Simulation summary

Within GGA-PBEsol, Re3As7 (Im-3m, #229) is found to have a calculated bandgap of 0.0 eV.
Within r²SCAN+rVV10, AuScSb2 (P-3m1, #164) is found to have a crystal density of 8.41 g/cm³, an energy relative to competing phases of 167 meV/atom, a cohesive energy of 3.82 eV atom⁻¹ and a density of states at the Fermi level of 0.79 per eV per atom.
Within r²SCAN, CaLaH5 (I41md) is found to have a highest Γ-point phonon frequency without LO–TO splitting of 1210 1/cm, a frequency of the most intense IR-active mode of 702 1/cm, a fraction of the total IR intensity in the strongest line of 32 %, a band strength A of the most intense infrared absorption of 6206 km/mol per formula unit and a ΣI_IR/V (all modes) of 231.26 km/mol per Å³.
perovskite-type InSc3B was studied in LDA, where its density of states N(E) averaged over approximately EF ± 0.2 eV equals 0.977 states/eV per atom.
BaOHI (R3m, #160) was studied in r²SCAN, where its volume equals 27 Å^3/atom.
Within LDA, the (11-20) surface of AuCuSn2 (P-3m1) (8.5 Å film) is found to have a density of states N(E) averaged over approximately EF ± 0.2 eV of 0.439 states/eV per atom.
Within r²SCAN+rVV10, MgLi3F2 (R-3m, #166) is found to have a volume of 13 Å^3/atom.
Within r²SCAN+rVV10, zinc-blende InAs (F-43m) is found to have a crystal density of 5.60 g/cm³, an energy relative to competing phases of -274 meV/atom and a cohesive energy of 3.21 eV atom⁻¹. Experiment gives it a density of 5.66 g/cm³ (300 K) and a cohesive energy of 3.1 eV per atom (298 K).
Cd3KCs2P3 (P4/nmm, #129) was studied in r²SCAN, where its crystal density equals 4.73 g/cm³, its energy relative to competing phases equals 1 meV/atom and its cohesive energy equals 2.20 eV atom⁻¹.
Within HSE, RaTe3 (P-421m, #113) is found to have a calculated minimum direct band gap of 1.60 eV.
Within r²SCAN+rVV10, U2PtC2 (I4/mmm) is found to have a crystal density of 14.74 g/cm³, an energy relative to competing phases of -15 meV/atom, a cohesive energy of 7.18 eV atom⁻¹ and a density of states at the Fermi level of 0.63 per eV per atom.
Within r²SCAN+rVV10, OsCaN2 (R-3m, #166) is found to have a crystal density of 9.36 g/cm³, an energy relative to competing phases of 157 meV/atom, a cohesive energy of 5.49 eV atom⁻¹ and a density of states at the Fermi level of 0.29 per eV per atom.